{"formula": "tetragonal MnZnTe2", "sg": "P-4m2", "xc": "DFT (PBE)", "magnetic moment [μB per formula unit]": 0.00}
{"formula": "rorisite (CaClF)", "sg": "P4/nmm", "xc": "DFT (r2SCAN)", "magnetic moment [μB per formula unit]": 0.00}
{"formula": "RbOsO4", "sg": "I41/amd", "xc": "DFT (r2SCAN)", "magnetic moment [μB per formula unit]": 0.00}
{"formula": "trigonal NbVInC", "sg": "P-3m1", "xc": "DFT (r2SCAN)", "magnetic moment [μB per formula unit]": 0.00}
{"formula": "rhombohedral MoMn3Te8", "sg": "R-3m", "xc": "rev-vdW-DF2+SOC", "remark": "another spin order may be lower", "magnetic moment [μB per formula unit]": 8.82}
{"formula": "tetragonal K2ReCl6", "sg": "P4/mnc", "xc": "r2SCAN+rVV10", "magnetic moment [μB per formula unit]": 0.00}
{"formula": "rhombohedral Li2RuBr6", "sg": "R-3", "xc": "r2SCAN+rVV10", "remark": "another spin order may be lower", "magnetic moment [μB per formula unit]": 2.00}
{"formula": "BaRu4Sb12", "sg": "Im-3", "xc": "DFT (r2SCAN)", "magnetic moment [μB per formula unit]": 0.00}
{"formula": "rhombohedral PdRuF6", "sg": "R-3", "xc": "DFT (r2SCAN)", "magnetic moment [μB per formula unit]": 0.00}
{"formula": "orthorhombic Rb2Pt3S4", "sg": "Fmmm", "xc": "DFT (r2SCAN)", "magnetic moment [μB per formula unit]": 0.00}
{"formula": "cubic ThPb", "sg": "P213", "xc": "DFT (r2SCAN)", "magnetic moment [μB per formula unit]": 0.39}
{"formula": "hexagonal MgHfB4", "sg": "P6/mmm", "xc": "DFT (r2SCAN)", "magnetic moment [μB per formula unit]": 0.00}
{"formula": "FeRh2Te4", "sg": "P-1", "xc": "DFT (PBEsol)", "magnetic moment [μB per formula unit]": 0.00}
{"formula": "tetragonal La3MnPO3Te", "sg": "P4/nmm", "xc": "hybrid DFT (HSE06)", "magnetic moment [μB per formula unit]": 0.00}
{"formula": "orthorhombic KAuTe", "sg": "Pmma", "xc": "rev-vdW-DF2", "magnetic moment [μB per formula unit]": 0.00}
{"formula": "chalcopyrite ZnSnAs2", "xc": "r2SCANh", "magnetic moment [μB per formula unit]": 0.00}
{"formula": "AlTaO4", "sg": "I41md", "xc": "DFT (r2SCAN)", "magnetic moment [μB per formula unit]": 0.00}
{"formula": "orthorhombic Ac2O2(CN2)", "sg": "Cmce", "xc": "DFT (PBE)", "magnetic moment [μB per formula unit]": 0.00}
{"formula": "monoclinic CaMoN3", "sg": "C2/m", "xc": "DFT (r2SCAN)", "magnetic moment [μB per formula unit]": 0.00}
{"formula": "monoclinic ScPSe4", "sg": "P21", "xc": "hybrid DFT (HSE06)", "magnetic moment [μB per formula unit]": 0.00}
{"formula": "orthorhombic CsCdScSe3", "sg": "Cmcm", "xc": "DFT (r2SCAN)", "magnetic moment [μB per formula unit]": 0.00}
{"formula": "monoclinic Y8IrZn2", "sg": "C2/m", "xc": "DFT (r2SCAN)", "magnetic moment [μB per formula unit]": 0.34}
{"formula": "monoclinic Mn2Al3Si2", "sg": "Cm", "xc": "DFT (r2SCAN)", "magnetic moment [μB per formula unit]": 0.00}
{"formula": "BaCo2Si", "sg": "Pmmn", "xc": "BLYP", "remark": "another spin order may be lower", "magnetic moment [μB per formula unit]": 2.25}
{"formula": "AgCdSeF", "sg": "Pmma", "xc": "DFT (r2SCAN)", "magnetic moment [μB per formula unit]": 0.00}
{"formula": "monoclinic Ba6As3Se", "sg": "P21/c", "xc": "r2SCAN+rVV10", "magnetic moment [μB per formula unit]": 0.93}
{"formula": "tetragonal YbMn2Si2", "sg": "I4/mmm", "xc": "DFT (r2SCAN)", "magnetic moment [μB per formula unit]": 0.00}
{"formula": "tetragonal NaLiCuAsS4", "sg": "I-4", "xc": "r2SCAN+rVV10", "magnetic moment [μB per formula unit]": 0.00}
{"formula": "tetragonal Co3Pt5", "sg": "P4/mmm", "xc": "PBEsol+SOC", "magnetic moment [μB per formula unit]": 7.22}
{"formula": "monoclinic Ag2HgIrF8", "sg": "P2/m", "xc": "DFT (r2SCAN)", "magnetic moment [μB per formula unit]": 0.00}
{"formula": "PaTcO5", "sg": "C2/c", "xc": "DFT (r2SCAN)", "magnetic moment [μB per formula unit]": 2.00}
{"formula": "trigonal InSiTe3", "sg": "P-31m", "xc": "r2SCAN+rVV10", "magnetic moment [μB per formula unit]": 0.00}